Simulation summary

## antiperovskite InNi₃N
AM05+U results
volume of the unit cell (5 atoms): 55.53 Å³
volume per atom: 11.11 Å³

## tantalum niobium telluride (TaNbTe₂) (space group P6̄2m)
DFT (r2SCAN) results
volume of the unit cell (12 atoms): 258.4 Å³

## NbSSe (space group P3m1)
PBE+D3(BJ) results
volume of the unit cell: 58.11 Å³
number of formula units Z: 1

## Mg-Sn-Al compound Mg₆SnAl (space group P4/mmm)
optB88-vdW results
volume of the unit cell (Z = 1): 173.0 Å³

## francium silver hafnium telluride (FrAgHfTe₃) (space group P2₁/m)
r2SCAN+rVV10 results
volume of the unit cell: 414.0 Å³
number of formula units Z: 2
volume per atom: 34.50 Å³

## 2H-InAgO₂ (space group P6₃/mmc)
MACE-MPA-0 (machine-learned potential) results
volume of the unit cell: 124.6 Å³
number of formula units Z: 2

## Cu-Zn-Ga compound Cu₁₂Zn₅Ga₂ (space group C2/m)
DFT (r2SCAN) results
volume of the unit cell (Z = 2): 477.3 Å³
volume per atom: 12.56 Å³

## yttrium nickel carbide (YNiC₂) (space group Amm2)
r2SCAN+D3 results
volume of the unit cell: 95.68 Å³
number of atoms in the cell: 8
volume per atom: 11.96 Å³

## calcium cadmium phosphide (Ca₂CdP₂) (space group Cmc2₁)
HSE06+D3 results
volume of the unit cell (Z = 4): 446.6 Å³

## RbCu2I3 (space group Pnma)
r2SCAN+rVV10 results
volume of the unit cell: 799.2 Å³
number of formula units Z: 4
volume per atom: 33.30 Å³

## W-Co-Al compound WCo₃Al₂ (space group P4/mmm)
DFT (PBEsol) results
volume of the unit cell (6 atoms): 70.12 Å³

## Hf-Ni-Pd-Al compound Hf₃NiPd₂Al₃ (space group P6̄2m)
DFT (r2SCAN) results
volume of the unit cell (Z = 1): 150.2 Å³
volume per atom: 16.69 Å³

## lanthanum nickel silicide (LaNi₁₀Si₂) (space group Immm)
DFT (r2SCAN) results
volume of the unit cell: 315.6 Å³
number of atoms in the cell: 26

## Mn-Pt-Ni compound Mn₆PtNi₅ (space group P2/m)
DFT (PBE) results
volume of the unit cell: 155.4 Å³
number of atoms in the cell: 12

## CsBiCdCl6 (space group P312)
r2SCAN+rVV10 results
volume of the unit cell (Z = 1): 316.1 Å³

## NiCoF6 (space group P21/c)
r2SCAN+U results
volume of the unit cell (16 atoms): 179.2 Å³
volume per atom: 11.20 Å³

## SrCO₃ (space group R32)
MS-PBEl results
volume of the unit cell (hexagonal axes): 227.5 Å³
number of formula units Z: 3

## Mg₂Cu₄SiGeS₈ (space group Amm2)
SevenNet-l3i5 (machine-learned potential) results
volume of the unit cell: 618.0 Å³
number of atoms in the cell: 32

## magnesium mercury sulfide (Mg₂HgS₃) (space group Cc)
DFT (r2SCAN) results
volume of the unit cell: 568.6 Å³
number of atoms in the cell: 24

## TeO₂ (space group P2₁2₁2₁)
DFT (PBEsol) results
volume of the unit cell (Z = 4): 179.2 Å³

## chromium nickel selenide (Cr₅NiSe₈) (space group P2/m)
DFT (PBEsol) results
remark: doubtful
volume of the unit cell: 250.5 Å³
number of formula units Z: 1

## Zn₃PbTeSe₂S (space group Pm)
DFT (PBEsol) results
volume of the unit cell: 202.7 Å³
number of formula units Z: 1

## beta-FeBiO₃
hybrid DFT (HSE06) results
volume of the unit cell (20 atoms): 238.0 Å³

## TiGeO₄ (space group I4̄m2)
HISS results
volume of the unit cell: 128.5 Å³
number of atoms in the cell: 12
volume per atom: 10.71 Å³